* Y8C2Bi3Sb (space group Amm2): DFT-r2SCAN unit-cell volume (28 atoms) 741.2 Å³
* cubic Laves phase Rh2Ho: DFT-r2SCAN unit cell volume 415.0 Å³, number of atoms in the cell 24